DFT results

According to r2SCAN + SOC, hole transport in AgAlP2S6 (space group C2) has a (S²σ/τ)_max at room temperature of 15 ×10¹⁰ W/(m K² s), a (S²σ/τ)_max at T = 600 K of 25 ×10¹⁰ W/(m K² s) and a (S²σ/τ)_max at T = 900 K of 28 ×10¹⁰ W/(m K² s). According to r2SCAN+rVV10 with HSE06 band edges, tetragonal PbTiO3(100) on a cubic TiPtGe(110) substrate has a barrier height for holes going from PbTiO3 to TiPtGe of -2.29 eV and a barrier height for electrons going from TiPtGe to PbTiO3 of -0.93 eV. At the r2SCAN + SOC level, CdSb2 (space group I4_122) (remark: The undoped crystal's own electrons and holes change the coefficient by 10 μV/K or more up to 10¹⁸ per cm³ at 300 K, up to 10¹⁹ at 600 K and up to 10²⁰ at 900 K, and the second set's often at heavier doping and lower temperature too. Those values, of which some even have their sign reversed, hang on the gap, and on giving electrons and holes the same relaxation time. r2SCAN usually makes a gap too narrow. HSE06 gives these bands a gap of 0.34 eV) shows a S_undoped(300 K) of -76 μV K⁻¹, a S_undoped(600 K) of -70 μV K⁻¹ and a S_undoped(900 K) of -80 μV K⁻¹. At the r2SCAN+rVV10 level, RbLuS2 (space group R-3m) shows a ΔE_hull of 0.0 meV/atom, a cohesive energy of 5.02 eV atom⁻¹ and a ρ_calc of 5.25 g/cc. According to r2SCAN+rVV10, the (210) surface of K2Te3 (space group Pnma) (ending in KTe over Te) has a directionally averaged tensile surface stress of 0.4 N/m. At the HSE06 level, SrFe2F6 (space group C2/m) shows a calculated E_g of 3.42 eV. At the r2SCAN level, the YReB4 (010) surface (space group Pbam) shows a vacuum work function of 4.16 eV. According to r2SCAN, Li4RhH4 (space group I4/m) has a C11 of 72.8 GPa, a C12 of 28.2 GPa, a C13 of 25.7 GPa, a C33 of 74.4 GPa, a C44 of 38.5 GPa and a C66 of 42.2 GPa. At the r2SCAN+U level, BaLaFeO4 (space group I4mm) shows a C11 of 217 GPa, a C12 of 85.5 GPa, a C13 of 79.4 GPa, a C33 of 139 GPa, a C44 of 63.5 GPa and a C66 of 75.9 GPa. According to r2SCAN, Mn2CoSb (space group Imm2) (remark: metallic, and in good metals electrons carry most of the heat) has a ratio of bulk to shear moduli (K/G) of 1.77, a longitudinal sound velocity of 4.19 km/s, a sound velocity v_T (shear mode) of 2.38 km/s, an average sound velocity of 2.65 km/s, a θ_Debye of 318 K and a κ_min of 0.81 W/m-K. At the LDA level, the point defect Ge_As in CaCu2As2 (space group P-3m1) (substituted fraction x = 1/18) shows a density of states within about 0.4 eV of the Fermi energy of 0.611 states/eV per atom. At the r2SCAN level, CaGa2Ge (space group Pnma) shows a mean ε2 over 800–2500 nm (interband only, no Drude term) of 33. At the r2SCAN level, a random solid solution of FexLa1−xPd3 (x = 0.75) (space group Pm-3m) shows an atomic volume of 15.4 A^3/atom. According to r2SCAN, Ac2HgF8 (space group C2/m) has a calculated minimum direct band gap with spin-orbit coupling of 4.17 eV. At the r2SCAN level, ZnGe2F6 (space group C2/c) shows a distance between the nearest germanium and fluorine atoms of 1.86 Å and a distance between the nearest zinc and fluorine atoms of 1.99 Å. At the r2SCAN level, Sr2PaNpO8 (space group P2/m) shows an energy separation between the two highest valence bands of 0.05 eV. At the Boltzmann equation in PET-MAD, on a structure that the potential relaxed and DFT didn't level, Cu2AlS3 (space group Cc) (temperature: 300) shows a MLIP-BTE ratio of four-phonon to total scattering for heat-conducting modes at room temperature of 15.5 %, a phonon mean free path at which the normalized cumulative κ_L reaches 0.5 (BTE with an MLFF, T = 300 K) of 199.4 nm, a phonon thermal conductivity along a at room temperature from the BTE with MLIP force constants of 11.11 W/m-K, a MLIP-BTE κ_l ∥ b at room temperature of 8.41 W/m-K and a c-axis lattice thermal conductivity at room temperature from the Boltzmann transport equation with a machine-learned potential of 10.83 W/m-K. At the HSE06 level, RaF4 (space group R-3m) shows a calculated E_g of 2.98 eV. According to r2SCAN+rVV10, MnInAlTe4 (space group I-4) has an average frequency weighted by the Mn partial VDOS of 155 1/cm, an average frequency weighted by the In partial VDOS of 116 1/cm, an average frequency weighted by the Al partial VDOS of 277 1/cm and an average frequency weighted by the Te partial VDOS of 100 1/cm. According to r2SCAN+rVV10, ZnCl2 (space group I-42d) has a modulus of rigidity (G) of 9.4 GPa, a Young's modulus of elasticity of 23.8 GPa, a Poisson's ratio ν of 0.26, a ρ_calc of 3.14 g/cc, a B of 15.5 GPa and a Ranganathan–Ostoja-Starzewski anisotropy index of 1.8. As measured, it has a density of 2.91 g/cm³ (α). As measured, ZnCl2 (distorted CdI2 type) has a bulk modulus of 45 GPa (high-pressure form). According to r2SCAN with HSE06 band edges, the point defect V_O in TiSi2O6 (space group C2/c) (Wyckoff position 8f (0.14, 0.49, 0.96), at the chemical potential limit most favorable to the defect) has a formation energy in the +2 charge state with the Fermi level at the valence band maximum of -5.77 eV, a formation energy in the +1 charge state with the Fermi level at the valence band maximum of -2.65 eV and a formation energy in the 0 charge state with the Fermi level at the valence band maximum of 1.72 eV. According to r2SCAN with HSE06 band edges, the point defect F_O in cubic double perovskite Ba2ScTaO6 (remark: further charges may be stable) has a trap level E_t − E_v (+1/0) of 4.65 eV and a trap depth E_c − E_t (+1/0) of 0.01 eV. At the SevenNet-0 (machine-learned potential) level, the CaAuZn3 (110) surface (space group Cmcm) (film 15.3 angstroms in thickness) shows a specific surface energy of 0.61 J/m^2. At the PBEsol level, LiSmPd2P2 (space group P-3m1) shows a density of states within about 0.2 eV of the Fermi energy of 1.676 states/eV per atom, a spin polarization near E_F of 71.24 % and a largest local spin magnetic moment μ_spin of 5.312 Bohr magnetons. At the r2SCAN level, Sr2AlIrO6 (space group Fm-3m) (remark: metallic, and in good metals electrons carry most of the heat) shows a ratio of bulk to shear moduli (K/G) of 1.86, a longitudinal sound velocity of 6.75 km/s, a sound velocity v_T (shear mode) of 3.78 km/s, an average sound velocity of 4.21 km/s, a θ_Debye of 556 K and a κ_min of 1.6 W/m-K. At the r2SCAN level, CaPd8 (space group I4/mmm) shows a 400–700 nm absorption cross section per volume of a sphere in water in the small-particle limit of 21 μm²/μm³ and a 700–1350 nm absorption cross section per volume of a sphere in water in the small-particle limit of 4.4 μm²/μm³. According to r2SCAN, NaLiPtF6 (space group P-31c) has an EFG V_zz (Na) of 0.47 ×10²¹ V/m², an EFG asymmetry parameter η at the Na site of 0.00, an absolute value of eQV_zz/h at the sodium nucleus of 1.19 MHz, a maximum sodium nuclear quadrupole resonance (NQR) frequency of 0.597 MHz, an EFG V_zz (Li) of 0.037 ×10²¹ V/m² and an EFG asymmetry parameter η at the Li site of 0.00. According to r2SCAN, Li3Y3HfS8 (space group R-3m) has a maximum phonon wavenumber of 353 1/cm, an ω_LO,max at Γ of 353 1/cm, a ⟨ω_ph⟩ of 202 1/cm, a Debye temperature from the mean phonon frequency of 387 K, a widest gap in the phonon density of states of 0 1/cm and a zero-point energy correction of 37.5 meV/atom. At the r2SCAN level, Ti3Ir2Zn3 (space group P-62m) shows a mean Bader atomic volume of titanium of 10.0 Å^3, a mean Bader atomic volume of iridium of 22.2 Å^3 and a mean Bader atomic volume of zinc of 16.9 Å^3. According to PBEsol, TaW2Ru (space group Fm-3m) has a lowest q = 0 optical phonon frequency ν_opt (minus sign if imaginary) of 130.3 1/cm. According to r2SCAN, TiNbMn3Fe (space group P63mc) has a ρ_calc of 7.41 g/cc, a cohesive energy of 4.31 eV atom⁻¹ and a DOS at the Fermi level of 0.84 per eV per atom. At the optB88-vdW level, Sn3Pb2SeTe4 (space group C2/m) (remark: doubtful: the gap is so narrow that the bands may be inverted) shows a conduction-band effective mass of 0.11 m_0.